Calculations on RaPb2Se3 in Immm with r²SCAN+rVV10 yield a distance to the convex hull of 33 meV/atom, an energy of cohesion of 3.83 eV per atom, a mass per unit volume of 7.50 g/cm³ and a formation energy with SOC of -1.089 eV per atom.
With r²SCAN, we obtain for BaPd2Cu3 intermetallic in P6/mmm a Drude plasma energy ħΩ_p of 4.83 eV, a root-mean-square Fermi velocity of 7.38 ×10⁵ m/s, a product of resistivity and mean free path of 16.2 ×10⁻¹⁶ Ω m², a ħω_p,min of 4.79 eV, a maximum plasma energy ħω_p of 4.91 eV and a resistivity × MFP along the best axis of 16.1 ×10⁻¹⁶ Ω m².